Simulation summary

When neutral antisite vanadium on the Te sublattice (next to 1 Ag and 2 V) in SrAgVTe$_{3}$ [P2$_{1}$/m] (24-atom cell, μ$_{i}$ = μ$_{i}$(pure element)) is calculated with HSE06 hybrid DFT (remark: doubtful: it includes the strain energy of another functional's geometry), the formation energy is 1.45 eV.
When a neutral missing Ge atom in ScGe$_{2}$ [Cmcm] (4c site (0, 0.75, 0.25), under Ge-rich conditions) is calculated with r2SCAN meta-GGA, the formation energy is 1.05 eV.
We ran PET-OMat-S (machine-learned potential) on neutral antisite Au on the Si sublattice in YAu$_{2}$Al$_{4}$Si [P4/nmm] (32-atom cell, μ$_{i}$ = μ$_{i}$(pure element)) and found that its formation energy is -0.46 eV.
When a neutral missing Au atom (3-fold site) in Sr$_{2}$Au$_{6}$Ge$_{3}$ [P31m] (33-atom cell, μ$_{i}$ = μ$_{i}$(pure element)) is calculated with HSE06 hybrid DFT (remark: doubtful: it includes the strain energy of another functional's geometry), the formation energy is 1.30 eV.
We ran r2SCAN meta-GGA on a neutral platinum-on-selenium antisite (site 2 of 2) in Pt3TeSSe4 [P3, no. 143] (vs. pure elements, 27 atoms/cell) (remark: doubtful: it includes the strain energy of another functional's geometry) and found that its formation energy is 0.75 eV.
When a neutral Ga-on-Cu antisite in CaPtCuGa2 [I-4m2] (25-atom cell, from the pure elements) is calculated with DFT (PBEsol), the formation energy is -0.26 eV.
We ran r²SCAN+rVV10 on a neutral missing Cd atom in Cd$_{3}$Zn$_{2}$TeSe$_{4}$ [Imm2] (Cd-rich regime) and found that its formation energy is 2.39 eV.
When a neutral missing Zn atom in YZn$_{12}$ [I4/mmm] (8f (0.25, 0.25, 0.25), under zinc-rich growth conditions) is calculated with r2SCAN meta-GGA, the formation energy is 0.76 eV.
When a neutral missing Ca atom in CaRh$_{2}$Si$_{2}$ [I4/mmm] (Ca-rich regime) is calculated with r2SCAN meta-GGA, the formation energy is 3.57 eV.
We ran PET-OMat-S+D3(BJ) (machine-learned potential) on the neutral H interstitial in fluorite-type BaF$_{2}$ (24-atom simulation cell, Ba-rich chemical potentials) and found that its formation energy is 2.42 eV.
We ran PET-OMat-S (machine-learned potential) on neutral antisite P on the Al sublattice (site 1 of 2) in In$_{3}$GaAl$_{2}$P$_{6}$ [Pm] (24-atom cell, μ$_{i}$ = μ$_{i}$(pure element)) and found that its formation energy is 2.69 eV.
When neutral antisite Pt on the Mg sublattice in Mg$_{3}$Y$_{3}$PtCuZn [P3] (27-atom cell, μ$_{i}$ = μ$_{i}$(pure element)) is calculated with r²SCAN+SOC, the formation energy is -1.31 eV.
When a neutral missing Ta atom (next to 12 Co, 2 Nb and 2 Ta) in Ta$_{3}$NbCo$_{8}$ [P$\bar{4}$m2] (24-atom cell, μ$_{i}$ = μ$_{i}$(pure element)) is calculated with r²SCAN+rVV10 (remark: doubtful: it includes the strain energy of another functional's geometry), the formation energy is 2.81 eV.
We ran r2SCAN meta-GGA on a neutral missing Ta atom in HfTaFe$_{4}$ [F$\bar{4}$3m] (24-atom cell, μ$_{i}$ = μ$_{i}$(pure element)) and found that its formation energy is 2.99 eV.
When a neutral missing O atom (site 2 of 4) in Lu$_{2}$Si$_{2}$O$_{7}$ [P4$_{1}$2$_{1}$2] (44-atom cell, μ$_{i}$ = μ$_{i}$(pure element)) is calculated with HSE06 hybrid DFT, the formation energy is 6.31 eV.
When a neutral Hg-on-Zn antisite (site 2 of 2) in Cd2HgZn2S5 [Cm] (30-atom cell, from the pure elements) is calculated with DFT (PBEsol), the formation energy is 1.27 eV.
We ran r2SCAN meta-GGA on a neutral missing P atom in Hf$_{3}$P$_{2}$ [Pnma] (4c site (0.47, 0.25, 0.82), under P-rich conditions) and found that its formation energy is 4.63 eV.
We ran r2SCAN meta-GGA on a neutral missing O atom in Ca$_{2}$RhIrO$_{6}$ [C2/m] (O-rich regime) and found that its formation energy is 3.36 eV.
When a neutral missing As atom in SiAsSe$_{3}$ [R$\bar{3}$] (As-rich regime) is calculated with r²SCAN+rVV10, the formation energy is 1.50 eV.
When a neutral missing Te atom in Li$_{4}$Mg$_{2}$SiTe$_{2}$ [P$\bar{3}$m1] (Te-rich regime) is calculated with r2SCAN meta-GGA, the formation energy is 4.17 eV.
We ran r2SCAN meta-GGA on a neutral missing Ni atom in YNiIn$_{2}$ [Cmcm] (Ni-rich regime) and found that its formation energy is 1.13 eV.
We ran HSE06 hybrid DFT on neutral antisite Sn on the Ge sublattice in SnGeTe$_{3}$ [P$\bar{3}$1m] (30-atom cell, μ$_{i}$ = μ$_{i}$(pure element)) (remark: doubtful: it includes the strain energy of another functional's geometry) and found that its formation energy is 0.06 eV.
When a neutral native Bi interstitial in CoCuSnBi [P3m1] (36-atom cell, μ$_{i}$ = μ$_{i}$(pure element)) is calculated with r²SCAN+SOC (remark: doubtful: it includes the strain energy of another functional's geometry), the formation energy is 2.52 eV.
When a neutral missing Ru atom (site 3 of 7) in Ti$_{3}$Ta$_{2}$Nb$_{2}$Ru$_{7}$ [Pm] (28-atom cell, μ$_{i}$ = μ$_{i}$(pure element)) is calculated with PET-OMAD-S (machine-learned potential), the formation energy is 2.30 eV.